{"formula": "AlScB₂O₆", "sg": "C2/c", "xc": "AFQMC on the volume (with the RPA's size correction)", "volume by AFQMC [Å³ per atom]": 8.06, "correction by AFQMC to the volume [%]": -0.2, "bulk modulus by AFQMC [GPa]": 238}